DFT results

Crystal	Symmetry	Theory	Result
tetragonal Cr2 V1 W1	P4/mmm	r2SCAN	average QTAIM atomic volume of V 10.8 Å3; average QTAIM atomic volume of W 17.8 Å3; average QTAIM atomic volume of Cr 12.1 Å3
trigonal P2 Pd2 Zr1	P3̄m1	HSEsol	minimum optical phonon frequency ω_min at the Γ point (imaginary modes negative) 131.7 cm⁻¹